Calculated properties

| compound | space group | system | method | result | experiment |
|---|---|---|---|---|---|
| intermetallic HfPdPt2 | P4/mmm, #123 | - | r²SCAN | unscreened Drude plasma energy 2.49 eV; lowest plasmon energy 22.60 eV; interband absorption edge 0.66 eV; solar absorptivity of the opaque material 45 %; daylight transmission at 10 nm thickness 10 %; energy width ΔE of the hyperbolic window 0.00 eV | - |
| hafnium carbide Hf8C5 | R-3m, #166 | - | r²SCAN | G-modulus 115 GPa; elastic modulus 283 GPa; Poisson coefficient 0.24; density 12.5 g/cm^3; K 178 GPa; universal anisotropy index A^U 0.21 | - |
| intermetallic ZrMnPt2 | I-4m2, #119 | - | r²SCAN | G-modulus 70.9 GPa; elastic modulus 188 GPa; Poisson coefficient 0.33; density 13.6 g/cm^3; K 182 GPa; universal anisotropy index A^U 0.51 | - |
| NbOI2 | C2, #5 | at 600 K | r2SCAN+rVV10 | phonon frequency below which 50% of the heat is carried for a grain size of 100 nm 70 1/cm; phonon frequency below which 90% of the heat is carried for a grain size of 100 nm 572 1/cm | - |
| Na2BaMg(PO4)2 | P-3, #147 | - | r²SCAN | G-modulus 52 GPa; elastic modulus 130 GPa | - |
| lithium thallium oxide LiTl3O4 | I-42m, #121 | - | r²SCAN | O quadrupolar coupling constant CQ (absolute value) 5.47 MHz; highest nuclear quadrupole resonance frequency of oxygen 1.48 MHz | - |
| palladium silicide Pd2Si | Immm, #71 | - | PET-OMat-S (machine-learned potential) | polycrystalline shear modulus in the Voigt-Reuss-Hill approximation 44.95 GPa; VRH Young's modulus 122.9 GPa; ν_VRH 0.367; polycrystalline longitudinal sound velocity 4.805 km/s; polycrystalline transverse sound velocity 2.201 km/s; Debye temperature from elastic constants 303.8 K | Pd2Si (P-62m): Debye temperature 337 K (calorimetric, low-temperature specific heat) |
| intermetallic Au4GaSn | Cmc21, #36 | - | r²SCAN | volume-specific absorption cross-section σ_abs/V of a small sphere in H₂O (400–700 nm) 14 μm²/μm³; volume-specific absorption cross-section σ_abs/V of a small sphere in H₂O (700–1350 nm) 2.0 μm²/μm³ | - |
| silver cadmium fluoride Ag2CdF4 | Cmmm, #65 | - | r²SCAN | nearest-neighbour Cd–F distance 2.22 angstrom; nearest-neighbour Ag–F distance 2.47 angstrom | - |
| γ-BiB3O6 | P21/c, #14 | - | r²SCAN | one-dimensional r.m.s. amplitude of vibration of bismuth atoms at 298 K 0.078 angstrom; one-dimensional r.m.s. amplitude of vibration of boron atoms at 298 K 0.060 angstrom; one-dimensional r.m.s. amplitude of vibration of oxygen atoms at 298 K 0.070 angstrom | - |
| LiSr3NbO6 | R-3c | electrons | HSE06 with spin–orbit coupling | Seebeck coefficient at 900 K and a carrier concentration of 1e+18 cm⁻³ -774 μV/K; Seebeck coefficient at 900 K and a carrier concentration of 1e+19 cm⁻³ -575 μV/K; Seebeck coefficient at 900 K and a carrier concentration of 1e+20 cm⁻³ -377 μV/K; Seebeck coefficient at 900 K and a carrier concentration of 1e+21 cm⁻³ -178 μV/K | - |
| rubidium copper oxide RbCuO | I4/mmm, #139 | (101) facet, terminated by a half layer of Rb, with O beneath, from the bulk band edges | HSE06 | surface IP 2.78 eV | - |